Calculated properties

Ra₂Cu₃O₄Cl₂ (I4/mmm, no. 139); r2SCAN+U; O magnetic moment: 0.08 Bohr magnetons
MnNiRhGa (F4̄3m, no. 216); DFT-r2SCAN; Mn magnetic moment: 3.77 Bohr magnetons; Ni magnetic moment: 0.76 Bohr magnetons; Rh magnetic moment: 0.48 Bohr magnetons